{"formula": "Cs2GdYO4", "sg": "P-3m1", "case": "155Gd Mössbauer spectrum", "xc": "r2SCAN", "isomer shift against a source in SmPd3 (Gd) [mm/s]": 0.51, "quadrupole coupling (Gd) [mm/s]": 8.76, "field gradient Vzz (Gd) [×10²¹ V/m²]": 19.9, "field gradient's asymmetry (Gd)": 0.00}
{"formula": "CGdSi₂W₂Y", "sg": "Cm", "case": "155Gd Mössbauer parameters", "xc": "r2SCAN", "isomer shift against a source in SmPd3 (Gd) [mm/s]": 0.50, "quadrupole coupling (Gd) [mm/s]": 1.92, "field gradient Vzz (Gd) [×10²¹ V/m²]": 4.37, "field gradient's asymmetry (Gd)": 0.20}